| Compound | Space group | Theory | Remark | Result |
|---|---|---|---|---|
| ScTe5 | P21/c | r²SCAN | - | unit cell volume 926.4 Å³; number of formula units Z 4 |
| inverse Heusler AlFeMn2 | - | HSE | doubtful | unit cell volume (16 atoms) 244.9 Å³; volume per atom 15.31 Å³ |
| L12 Pt3Ni | Pm-3m, cubic | HSE | doubtful | cell volume V (4 atoms) 57.56 Å³ |
| Rh2CaSi2 | I4/mmm, tetragonal | rVV10 | - | unit-cell volume 171.0 Å³; number of atoms in the cell 10; volume per atom 17.10 Å³ |